First-principles data

Formula; Symmetry; Case; Theory; Remark; Result; measured
Zr4Fe3Al16; P4/mmm; -; DFT-r2SCAN; -; K0 109 GPa; -
AgFe2GaTe4; I-42m; -; r2SCAN+rVV10; -; "mean on-site force constant Φii of Ag 60 N/m; mean on-site force constant Φii of Fe 104 N/m; mean on-site force constant Φii of Ga 124 N/m; mean on-site force constant Φii of Te 119 N/m"; -
Y2CuAs2; P6_3/mmc; -; DFT-r2SCAN; -; "principal EFG component Vzz at the Y site 0.19 ×10²¹ V/m²; asymmetry parameter of the electric field gradient at Y 0.00; principal EFG component Vzz at the Cu site 3.02 ×10²¹ V/m²; asymmetry parameter of the electric field gradient at Cu 0.00; Cu quadrupolar coupling constant CQ (absolute value) 16.0 MHz; highest ν_NQR(Cu) 8.02 MHz"; -
TiNbAl; P6_3/mmc; -; DFT-r2SCAN; -; "bare conduction-electron plasma energy Ep 3.20 eV; smallest principal value of unscreened ħω_p 2.88 eV; lowest plasmon excitation energy 6.87 eV; −Re(ε)/Im(ε) at a wavelength of 633 nm 0.01; solar absorptance at zero transmittance 41 %; visible light transmittance of a 10 nm film 21 %"; -
L12 Cu3Au; -; -; LAK; -; "rigidity modulus μ of the isotropic aggregate 42.7 GPa; Young's modulus of a randomly oriented polycrystal 116 GPa; polycrystalline Poisson's ratio ν 0.356; C11 165 GPa; C12 118 GPa; C13 118 GPa"; "C11 = 190.7 GPa (single crystal), C12 = 135 GPa (L1_2, single crystal, 298 K); Cu3Au (fcc, Fm-3m): Young's modulus = 114.74 GPa (polycrystal)"
Na2NpTe3; C2/m; 237Np Mössbauer spectrum; r2SCAN+rVV10; -; Np IS vs. NpAl2 7 mm/s; -
NdAuSb2; P4/nmm; -; r2SCAN+rVV10; -; "avg. Bader vol. (Nd) 20.4 Å3; avg. Bader vol. (Au) 22.1 Å3; avg. Bader vol. (Sb) 28.9 Å3"; -
LaCoAl4; Pmma; -; DFT-r2SCAN; -; "volumetric mass density 4.68 g/cm3; energy relative to the most stable decomposition products -3 meV per atom; cohesive energy Ec 4.34 eV/atom; density of states at the Fermi level 0.20 per eV per atom"; density = 4.61 g/cm³ (orthorhombic)
TaVCu6Zn4; I4/mmm; +3.6% [110]/[001] shear strain; DFT-PBEsol; -; lowest zone-center optical phonon frequency (negative if imaginary) 82.68 1/cm; -
Ta0.25Ti0.75B2; P6/mmm; disordered solid solution; DFT-r2SCAN; -; "average Ta–B bond length 2.40 angstrom; average Ti–B bond length 2.38 angstrom"; -
CaSnF6 (01-12) (R-3) on K3Sb (0001) (P6_3/mmc); -; -; r2SCAN+rVV10; -; "ideal work of separation (W_sep) 0.341 J m-2; shortest interatomic distance across the interface 2.61 angstrom; interfacial dipole energy 1.60 eV"; -
(001)-oriented Bi3SbSe3 surface; P2_1/m; outermost layer SbSe, subsurface 2 Bi; r2SCAN+rVV10; -; "outward displacement of the outermost Se atoms relative to the slab centre -0.16 angstrom; outward displacement of the outermost Sb atoms relative to the slab centre 0.04 angstrom"; -
Cu2Al2TeS3; C2; -; DFT-r2SCAN; -; "rms displacement of Te along the a axis at 298 K 0.095 angstrom; rms vibrational amplitude of Te in the b direction at 298 K 0.088 angstrom; u_rms of Te along c at 298 K 0.092 angstrom; rms displacement of S along the a axis at 298 K 0.090 angstrom; rms vibrational amplitude of S in the b direction at 298 K 0.091 angstrom; u_rms of S along c at 298 K 0.092 angstrom"; -
Cs2PdBr2F4; I4/mmm; -; r2SCAN+rVV10 shifted to the HSE06 gap; -; "refractive index extrapolated to infinite wavelength 2.32; ion-clamped dielectric constant 5.36; long-wavelength birefringence 1.310; birefringence value (Δn) at λ = 589 nm 6.129; absorption threshold for vertical transitions at α = 1 μm⁻¹ 1.92 eV"; -
amorphous MgAl2O4; -; Sb on Al's site, mean over sites; DFT-HSE06; "this method failed its lab check; a learned potential made the glass"; "(+2/+1) level relative to the valence band maximum 2.70 eV; (+2/+1) level's depth below the conduction band minimum 2.47 eV; (+1/0) level relative to the valence band maximum 1.88 eV; (+1/0) level's depth below the conduction band minimum 3.29 eV; (+2/0) level relative to the valence band maximum 2.29 eV; (+2/0) level's depth below the conduction band minimum 2.88 eV"; -
Lu5Y3O12; I2_12_12_1; -; DFT-r2SCAN; -; total (electronic + ionic) dielectric constant 12.8; -
SnTe2; R-3m; -; r2SCAN+rVV10; -; "reflectance dip wavelength 450 nm; reflectivity at the dip wavelength 31 %"; -
Ba4SnSb4; P4_2/nmc; absolute temperature 300 K; r2SCAN+rVV10; -; "frequency at 50% cumulative lattice thermal conductivity 26 1/cm; frequency at 90% cumulative lattice thermal conductivity 68 1/cm"; -
In4Ga3N7; R3m; -; DFT-r2SCAN; -; CBM effective mass 0.05 m0; -
Nb2Co3Ga2; R3m; -; DFT-r2SCAN; -; "shortest Nb–Co distance 2.46 angstrom; shortest Co–Ga distance 2.47 angstrom"; -
Sc2RuAl3; P63/mmc; (10-10) surface; DFT-r2SCAN; on (10−10), next to Sc; "r2SCAN activation energy for dissociation of adsorbed CH4 0.91 eV; r²SCAN barrier height Eb for dissociative chemisorption of gaseous CH4 0.707 eV; TS energy for CH4 bond scission calculated with the r2SCAN meta-GGA 0.71 eV"; -
Au2CdSiSeTe3; P1; -; PET-MAD-S 1.6 (machine-learned potential); -; lowest zone-center optical phonon frequency (negative if imaginary) 23.58 1/cm; -
Pd5Bi4; I4/m; -; DFT-r2SCAN; -; "avg. Bader vol. (Pd) 18.5 Å3; avg. Bader vol. (Bi) 28.7 Å3"; -
KNaCeCl6; P-31c; -; r2SCAN with spin–orbit coupling; -; "valence-band spin splitting Δv 0.00 meV; α (VB spin splitting) 0.00 eV Å; SOC-induced conduction-band spin splitting 0.00 meV; coefficient α of the linear-in-k spin splitting in the conduction band 0.00 eV Å"; -